Calculated properties

| Crystal | Symmetry | Method | λep | Relative contribution of the three lowest phonon branches to λ [%] | Superconducting Tc [K] | Tc^aniso [K] | Phonon-enhanced Sommerfeld coefficient [mJ/(K² mol of formula units)] | Spin-summed density of states at the Fermi energy [per eV per atom] |
|---|---|---|---|---|---|---|---|---|
| B11 ZrAg | P4/nmm | r2SCAN meta-GGA | 0.28 | 35 | 0.00 | 0.00 | 3.3 | 0.55 |